{"compound": "4H-silicon carbide", "system": "B_Si–P_Si pair", "method": "hybrid DFT (HSE06)", "pair binding energy (isolated defects minus complex) for Fermi level at the valence band maximum [eV]": 0.21, "pair binding energy (isolated defects minus complex) for Fermi level in the middle of the gap [eV]": 0.50, "pair binding energy (isolated defects minus complex) for Fermi level at the conduction band minimum [eV]": 0.50, "pair binding energy (isolated defects minus complex) for neutral defects [eV]": 3.35}
{"compound": "monoclinic C₁₃H₁₁N₃O₇", "space_group": "P2₁, no. 4", "method": "hybrid DFT (HSE06)", "calculated direct gap E_g^dir [eV]": 2.74, "calculated E_gap with SO coupling [eV]": 2.74}
{"compound": "monoclinic KMgPO₄ (potassium magnesium phosphate)", "space_group": "P2₁/c, no. 14", "method": "DFT (r2SCAN)", "bulk elastic modulus [GPa]": 51}
{"compound": "monoclinic MgTeO₄ (001)", "space_group": "P2/c, no. 13", "system": "terminated by O over O and MgTe", "method": "DFT (r2SCAN)", "outward relaxation of surface O atoms relative to the slab center [Å]": -0.01}
{"compound": "trigonal CrGa₂S₄", "space_group": "P3̄m1, no. 164", "system": "-1.5% biaxial strain parallel to (0001)", "method": "DFT-LDA", "density of electronic states g(E) within roughly 0.2 eV on either side of the Fermi level [states/eV per atom]": 0.618, "degree of spin polarisation around E_F [%]": 42.88, "maximum atom-resolved spin moment [μB]": 2.728}
{"compound": "SrPdH6", "space_group": "R-3m", "system": "-2.25% uniaxial strain along [0001], other dimensions held", "method": "DFT (PBEsol)", "min. optical phonon freq. at Γ (imag. as negative) [cm^-1]": 95.99, "average ε_∞": 6.211, "static refractive index n(0) averaged over directions": 2.492, "linear birefringence (e-ray index minus o-ray index)": 0.103}
{"compound": "monoclinic Na₃PuSb₂Te₆", "space_group": "C2/m, no. 12", "method": "r²SCAN+rVV10", "effective DOS N_v (T = 300 K) [per cm³]": 3.5e+19, "E(VB) − E(VB−1) in the spin channel of the valence-band maximum [eV]": 0.11, "energy offset to the valence-band maximum of the other spin channel [eV]": 0.20}
{"compound": "cubic C₁₂O₁₂Ru₄S₄", "space_group": "I4̄3m, no. 217", "system": "under an applied pressure of 4.5 GPa", "method": "r²SCAN+rVV10", "remark": "doubtful", "minimum first-shell distance around C [Å]": 1.139, "longest center-to-vertex distance in the C coordination polyhedron [Å]": 1.139}
{"compound": "orthorhombic AlBO₃ (aluminum orthoborate)", "space_group": "Pna2₁, no. 33", "method": "DFT (r2SCAN)", "r2SCAN-calculated ε_inf": 2.92}
{"compound": "tetragonal YMg₄Pd₂", "space_group": "P4₂/mnm, no. 136", "method": "DFT (r2SCAN)", "density of electronic states at ε_F [per eV per atom]": 0.47}
{"compound": "Ni3(PO4)2", "space_group": "Cmce", "method": "r²SCAN+U", "magnetic moment [Bohr magnetons per atom]": 0.15}
{"compound": "rhombohedral KGaBr₄ (potassium tetrabromogallate)", "space_group": "R3c, no. 161", "method": "r²SCAN+rVV10", "potassium 3p occupation number per atom": 6.0, "DOS-weighted average of E − E_VBM over occupied K 3p states [eV]": -11.80, "gallium 4s occupation number per atom": 0.9, "DOS-weighted average of E − E_VBM over occupied Ga 4s states [eV]": -6.77, "gallium 4p occupation number per atom": 1.6, "bromine 4p occupation number per atom": 5.4}
{"compound": "tetragonal MgSnBi₂", "space_group": "P4/mmm, no. 123", "method": "PET-OMat-S (machine-learned potential)", "E_form [eV/atom]": 0.03}
{"compound": "tetragonal CdBeO₂", "space_group": "I4̄2d, no. 122", "system": "300 K", "method": "DFT (r2SCAN)", "lattice thermal conductivity κ_L in the a direction [W/mK]": 9.2, "κ_L,b [W/mK]": 9.2, "κ_ph ∥ c [W/mK]": 8.3}
{"compound": "tetragonal WIr₂Ni", "space_group": "I4/mmm, no. 139", "method": "SCAN", "density of electronic states g(E) within roughly 0.2 eV on either side of the Fermi level [states/eV per atom]": 0.886, "Fermi velocity averaged over the Fermi surface [10⁵ m/s]": 3.614}
{"compound": "triclinic CrVO₃", "space_group": "P1̄, no. 2", "method": "r²SCAN+U", "mean atomic volume [Å³/atom]": 9.9}
{"compound": "rhombohedral BeW₆O₁₂", "space_group": "R3̄, no. 148", "method": "DFT (r2SCAN)", "κ_lat along the a axis at 300 K from the phonon Boltzmann equation in r2SCAN [W/mK]": 15.75, "b-axis lattice thermal conductivity at 300 K from the Boltzmann transport equation with r2SCAN [W/mK]": 15.75, "lattice thermal conductivity along the c axis at 300 K (BTE, r2SCAN) [W/mK]": 17.48, "phonon mean-free-path at a normalised accumulated thermal conductivity of 0.5 at 300 K (Peierls–Boltzmann equation, r²SCAN) [nm]": 273.5, "isotope-pure κ_ph at T = 300 K, averaged over directions (BTE, r2SCAN) [W/mK]": 16.41, "relative weight of four-phonon processes in the scattering of heat-conducting phonons at 300 K (r2SCAN Boltzmann transport) [%]": 2.5}
{"compound": "Ta on AlSb(001)", "method": "DFT (r2SCAN)", "interfacial energy [J/m^2]": 0.93}
{"compound": "CaNiCuGe2", "space_group": "I-4m2", "method": "DFT (r2SCAN)", "density of electronic states at ε_F [per eV per atom]": 0.49}
{"compound": "TiFeNiZn", "space_group": "F-43m", "method": "DFT (r2SCAN)", "real dielectric function ε_1(633 nm)": 6.7, "ε″(633 nm)": 23}
{"compound": "tetragonal ordered PuOBr₀.₅Cl₀.₅", "space_group": "P4mm, no. 99", "method": "r²SCAN+rVV10", "c-axis hole mass m_h,c [m_e]": 12}
{"compound": "orthorhombic CuGe₂As₃ (010)", "space_group": "Imm2, no. 44", "system": "terminated by GeAs over CuAs", "method": "DFT (r2SCAN)", "electron work function [eV]": 4.71}
{"compound": "MgCrP4O12", "space_group": "C2/c", "method": "r²SCAN+U", "effective mass of electrons along the crystallographic c axis [m_e]": 1.3, "electron effective mass along b [m_e]": 1.8, "electron effective mass m* parallel to the reciprocal axis a* [m_e]": 45}
{"compound": "triclinic ordered Hg₀.₅Zn₀.₅Se₀.₅Te₀.₅", "space_group": "P1, no. 1", "system": "ordered, space group P1, 58% unlike pairs", "method": "DFT (r2SCAN)", "hole effective mass (harmonic mean over directions) [m_e]": 0.134, "total energy with respect to the Cc-ordered phase [meV atom⁻¹]": 9.804}
{"compound": "orthorhombic Sc₂Pd₂Ge₃", "space_group": "Cmcm, no. 63", "method": "DFT (r2SCAN)", "Sc 3d partial density of states at the Fermi level per eV per Sc atom": 0.78, "Pd 4d partial density of states at the Fermi level per eV per Pd atom": 0.37, "Ge 4s partial density of states at the Fermi level per eV per Ge atom": 0.017, "Ge 4p partial density of states at the Fermi level per eV per Ge atom": 0.34}
{"compound": "rhombohedral K₂LiNiCl₆", "space_group": "R3̄m, no. 166", "method": "r²SCAN+U", "μ_0M [T]": 0.050, "Fermi-level spin polarization [%]": 100}
{"compound": "Tl2PdSe2", "space_group": "Pbam", "method": "r²SCAN with spin–orbit coupling", "remark": "The undoped crystal's own electrons and holes change the coefficient by 10 μV/K or more up to 10²⁰ per cm³ at 300 K, up to 10²⁰ at 600 K and up to 10²¹ at 900 K, and the second set's often at heavier doping and lower temperature too. Those values, of which some even have their sign reversed, hang on the overlap, and on giving electrons and holes the same relaxation time. r2SCAN can close a real gap. HSE06 gives these bands a gap of 0.11 eV", "intrinsic a-axis thermopower at 300 K [uV/K]": -110, "intrinsic a-axis thermopower at 600 K [uV/K]": -136, "intrinsic a-axis thermopower at 900 K [uV/K]": -104, "b-axis Seebeck coefficient α_b (undoped, T = 300 K) [uV/K]": 8, "b-axis Seebeck coefficient α_b (undoped, T = 600 K) [uV/K]": 12, "b-axis Seebeck coefficient α_b (undoped, T = 900 K) [uV/K]": 17}
{"compound": "tetragonal W₈Pt", "space_group": "I4/mmm, no. 139", "method": "rSCAN", "remark": "doubtful: it includes the strain energy of another functional's geometry", "E_form [eV/atom]": 0.11}
{"compound": "hexagonal CsZnP", "space_group": "P6₃/mmc, no. 194", "method": "hybrid DFT (HSE06)", "mean atomic volume [Å³/atom]": 28.7}
{"compound": "orthorhombic Cs₂HgGaI₃", "space_group": "Immm, no. 71", "method": "r²SCAN+rVV10", "size of the Ga NMR quadrupolar coupling C_Q [MHz]": 82.9, "highest pure quadrupole resonance frequency of gallium [MHz]": 41.6}
{"compound": "orthorhombic SrNi₂In₅", "space_group": "Immm, no. 71", "method": "DFT (r2SCAN)", "elastic tensor component C44 [GPa]": 34.7, "elastic tensor component C55 [GPa]": 36.4, "elastic tensor component C66 [GPa]": 43.7}
{"compound": "HfTi2Ni4Sb4", "space_group": "I-42m", "system": "(001) surface, ending in 2 Ni over Sb, from the bulk band edges", "method": "hybrid DFT (HSE06)", "CBM depth below vacuum [eV]": 3.58}